At the DFT-r2SCAN level, TlRhPaS3 (Cmcm) shows a CIE 1976 lightness of 62, a CIELAB a* of 2, a CIE b* of -1 and a chroma C* of 2.
At the DFT-r2SCAN level, Sc4OsCd3 (P4/mmm) shows a CIE 1976 lightness of 74, a CIELAB a* of 0.00, a CIE b* of 2 and a chroma C* of 2.
At the DFT-r2SCAN level, Mg7In (I4/mmm) shows a CIE 1976 lightness of 95, a CIELAB a* of 0.00, a CIE b* of 0.00 and a chroma C* of 0.00.
At the DFT-r2SCAN level, TaPdPt (Ama2) shows a CIE 1976 lightness of 75, a CIELAB a* of -2, a CIE b* of -3 and a chroma C* of 3.
According to DFT-r2SCAN, VCuZnAl (P4mm) has a CIE 1976 lightness of 81, a CIELAB a* of 0.00, a CIE b* of 2 and a chroma C* of 2.
At the DFT-r2SCAN level, CaNiCuAl (R3m) shows a CIE 1976 lightness of 79, a CIELAB a* of 0.00, a CIE b* of 2 and a chroma C* of 2.
At the DFT-r2SCAN level, Sr2MgAg2 (P4/mbm) shows a CIE 1976 lightness of 87, a CIELAB a* of 1, a CIE b* of 11 and a chroma C* of 11.
At the DFT-r2SCAN level, Ca2Pd4Sb3 (Cmce) shows a CIE 1976 lightness of 74, a CIELAB a* of 3, a CIE b* of 7 and a chroma C* of 8.